Calculated properties

Task: estimate the r²SCAN result for tetragonal MnCo3Ga4 [P4/mmm].
Answer: largest atomic moment 3.20 μB, magnetisation 0.25 T, size of the spin polarisation at Fermi level 17 % and lead of parallel spins over the best other order 36 meV per magnetic atom

Task: estimate the r²SCAN result for orthorhombic LaZn3Al [Cmme].
Answer: energy of formation -0.44 eV/atom

Q: What does r²SCAN give for orthorhombic Ca6Zn5Ga [Cmmm]?
A: The absorption of a small sphere in water (400 to 700 nm) is 30 μm²/μm³ and the absorption of a small sphere in water (700 to 1350 nm) is 6.9 μm²/μm³.

Task: estimate the r²SCANh result for triclinic Na3LiW4Mo2Se8 [P-1].
Answer: calculated least direct gap 1.84 eV, calculated band gap with spin-orbit coupling 1.71 eV, density 7.47 g/cm³ and energy above competing phases 47 meV/atom

Task: estimate the r²SCAN result for Sc2MnFe3 [P63/mmc].
Answer: states at the Fermi level per eV per atom of its element (Sc 3d) 0.80, states at the Fermi level per eV per atom of its element (Mn 3d) 0.57 and states at the Fermi level per eV per atom of its element (Fe 3d) 0.51

Q: What does PBEsol give for tetragonal Hf2MnFeIr2Al2 [P-4m2]?
A: The volume is 14.4 Å³/atom.

Q: What does r²SCAN give for tetragonal HfTiNbSn [P4mm] (+0.8% equibiaxial strain in (001))?
A: The calculated band gap is 0.00 eV.

Task: estimate the vdW-DF2 result for trigonal WMo2S2Te4 [P3m1] (+1% axial strain in the [11-20] direction).
Answer: volume 26.7 Å³/atom

Task: estimate the r²SCAN result for B2 cobalt monoaluminide.
Answer: energy of formation -0.54 eV/atom
When it is measured, the formation enthalpy is -108 kJ/mol.

Task: estimate the r²SCAN result for Mg2MnCr3S8 [R-3m].
Answer: mean Bader basin volume (Mg) 6.4 Å³, mean Bader basin volume (Mn) 10.2 Å³, mean Bader basin volume (Cr) 9.8 Å³ and mean Bader basin volume (S) 26.7 Å³

Task: estimate the r²SCAN+U result for tetragonal Gd2NiO4(110) [I4/mmm] (remark: perhaps lowered by a distortion).
Answer: surface energy 0.82 J/m2

Q: What does r²SCAN shifted to the HSE06 gap give for scheelite RaMoO4?
A: The refractive index at long wavelengths is 1.92, the electronic permittivity is 3.68, the refractive index at 589 nm is 1.96, the birefringence at long wavelengths is 0.027, the birefringence at 589 nm is 0.029 and the Abbe number is 34.

Task: estimate the r²SCAN result for orthorhombic Mg2Ir2Si [Immm].
Answer: field gradient Vzz (Mg) -1.45 ×10²¹ V/m², field gradient's asymmetry (Mg) 0.55, quadrupole coupling size (Mg) 7.00 MHz, highest NQR line (Mg) 2.00 MHz, field gradient Vzz (Si) 8.86 ×10²¹ V/m² and field gradient's asymmetry (Si) 0.46

Task: estimate the r²SCAN+rVV10 with HSE06 band edges result for the Al(111)–LiCl(001) (rock salt type) interface.
Answer: electron barrier 3.77 eV

Task: estimate the HSE06 result for diffusion of As-site S via As vacancies in zinc blende gallium monoarsenide (charge state +2) (remark: The guest and the vacancy have formal charges of one sign, so they may repel, and be kept together only by the definition; this method missed its lab check).
Answer: migration barrier (in all three dimensions) 2.33 eV

Task: estimate the spin-polarised G0W0@HSE06 (with r²SCAN+U's spin-orbit coupling added) result for Ag2MnCO2F6 [P-1] (start: HSE06).
Answer: band gap by G0W0 from HSE06 with spin-orbit coupling 6.14 eV, splitting of the conduction edge between the spins by G0W0 from HSE06 with spin-orbit coupling 0.14 eV and margin from the conduction edge up to the lowest empty d level by G0W0 from HSE06 with spin-orbit coupling 0.00 eV

Q: What does r²SCAN give for tetragonal Ca2Pt4ZnAl3 [P-4m2]?
A: The bulk modulus is 117 GPa.

Task: estimate the r²SCAN+rVV10 result for monoclinic PtIr2Te6 [C2/m].
Answer: states at the Fermi level per eV per atom of its element (Pt 5d) 0.37, states at the Fermi level per eV per atom of its element (Ir 5d) 0.29, states at the Fermi level per eV per atom of its element (Te 5s) 0.037 and states at the Fermi level per eV per atom of its element (Te 5p) 0.27

Task: estimate the r²SCAN+rVV10 result for tetragonal BaMnSnBi [I4/mmm].
Answer: calculated band gap 0.00 eV

Task: estimate the r²SCAN result for cubic NbCoGe [F-43m].
Answer: hydrostatic piezoelectric coefficient 0.0 pC/N, largest piezoelectric shear coefficient 5.0 pC/N and largest coupling of a shear thickness vibration 1.0 %

Task: estimate the rev-vdW-DF2 result for CrSCl [P3m1] (at 4 GPa).
Answer: volume 17.6 Å³/atom

Task: estimate the r²SCAN result for tetragonal Pd4Ag3Te [I4/mmm].
Answer: interband ε2 (0.5 eV) 37, interband ε2 (0.75 eV) 31, interband ε2 (1 eV) 37, interband ε2 (1.25 eV) 26, interband ε2 (1.5 eV) 25 and interband ε2 (2 eV) 17

Q: What does r²SCAN+rVV10 give for Tl3ScS3 [P21/m]?
A: The electrons per atom (filled shells, Tl 6s) is 1.8, the band centre from the valence band top (filled shells, Tl 6s) is -4.63 eV, the electrons per atom (filled shells, Tl 6p) is 1.1, the electrons per atom (filled shells, Sc 3d) is 1.6, the electrons per atom (filled shells, S 3p) is 4.7 and the band centre from the valence band top (filled shells, S 3p) is -2.39 eV.

Task: estimate the HSE06 result for cubic Cs2ScO6Cl [Fm-3m].
Answer: calculated band gap 1.76 eV